Calculated properties

Calculations on NbO(AsO4) in Cc with r²SCAN yield an ε_∞ (r2SCAN) of 3.85.